r2SCAN meta-GGA run on solid solution of ruthenium in nickel at a temperature of 600 K finished: grain-boundary segregation free energy ΔG_seg = -0.232 eV, segregation energy at the most favourable site = -0.385 eV, volume change per solute atom = 4.19 Å^3